At the DFT (r2SCAN) level, Cu6Au2Ge (P2/m) shows a Re(ε) at 633 nm of -15 and an imaginary dielectric function ε2(633 nm) of 15.

At the full matrix elements in PBEsol, on HSE06's bands level, BeSiSb2 (I-42d) shows a μe from full e–ph matrix elements of 630 cm2/V·s and a hole mobility calculated with full matrix elements of 1600 cm2/V·s.

At the DFT (r2SCAN) level, LaCuTa2O7Br (P4/mmm) shows a magnetic moment per atom of 0.00 μ_B/atom.

At the DFT (r2SCAN) level, the (001) surface plane of Ni10Ge2BTe3 (Amm2) (slab: large) shows a r²SCAN adsorption energy of Cl of -0.96 eV, a r2SCAN Ead(OH) of -1.07 eV and a r2SCAN adsorption energy of Cl relative to that of OH of 0.12 eV.

According to hybrid DFT (HSE06), Re2Se3S (P-1) has a calculated Eg (direct) of 1.98 eV, a bandgap calculated with spin–orbit coupling (SOC) of 1.77 eV, a calculated density of 7.74 g/cm^3 and an energy relative to competing phases of 25 meV atom⁻¹.

According to DFT (r2SCAN), CsH2ClF8 (P-1) has a hole effective mass mh* at 11° from [100] of 16 m_e, an effective mass of holes at an angle of 19° to [011] of 21 m_e and an effective mass of holes at an angle of 12° to [01−1] of 41 m_e.

According to r2SCAN+U+rVV10, KTl2MnBr6 (P-1) has a magnitude of the spin contribution to the manganese magnetic moment in the presence of SOC of 4.01 μB and a net spin magnetic moment including spin–orbit interaction of 4.01 μB per formula unit.

At the GW (G₀W₀@r2SCAN) level, GaNbO4 (P21212) shows a calculated minimum direct band gap of 3.763 eV.

At the r2SCAN+rVV10 level, Y6AgTe3Se2 (C2/m) shows an average Bader charge of Ag of -2.30 e, an average Bader charge of Y of 1.68 e, an average Bader charge of Te of -1.50 e and an average Bader charge of Se of -1.63 e.

According to r2SCAN+rVV10, 40.7In2O3-51.9ZnO-7.4Al2O3 glass (mol%) (remark: a learned potential made the glass; this method failed its lab check; its conductivities tend to be low) has a κAF at room temperature of 0.757 W/(m K) and an α(300 K) of 0.298 mm²/s.

At the DFT (r2SCAN) level, Ca3Ni7Sn2 (R-3m) shows a D(EF) with spin-orbit interaction of 0.51 per eV per atom.

At the MS1 level, K2HfHF5 (Amm2) (at 8 GPa) shows a calculated minimum direct band gap of 6.135 eV.